DFT results

- CoZr2Se4 (space group C2/m, #12): r2SCAN lowest plasma frequency of any direction 1.28 eV, highest plasma frequency of any direction 3.16 eV, plasma frequency along a 1.70 eV, plasma frequency along b 3.16 eV, plasma frequency along c 2.98 eV, root-mean-square Fermi velocity 3.90 10⁵ m/s